Simulation summary

crystal	symmetry	method	result
trigonal Mo$_{2}$Ta	P$\bar{3}$m1, #164	AM05	unit-cell volume 47.73 Å³; number of formula units Z 1
triclinic V$_{2}$CaF$_{12}$	P$\bar{1}$, #2	r2SCAN+rVV10	volume of the conventional unit cell 198.5 Å³; number of atoms in the cell 15; volume per atom 13.23 Å³
Pd4Au7	P-1	EAM (force field)	volume of the conventional unit cell 177.6 Å³; number of atoms in the cell 11
tetragonal Ti$_{2}$Hf$_{3}$SiO$_{12}$	I4$_{1}$/a, #88	r2SCAN	volume of the conventional unit cell 744.5 Å³; number of atoms in the cell 72